{"formula": "Cd1 Na2 S1 Te1", "sg": "P3m1", "xc": "r2SCAN meta-GGA", "V/N [Å³/atom]": 26.3}
{"formula": "As1 Bi1 O6 Sr1", "sg": "P312", "case": "ε_biax = -1.2% in the (0001) plane", "xc": "HSE06 hybrid DFT", "remark": "without LO-TO splitting", "ω_max(Γ) [cm^-1]": 692}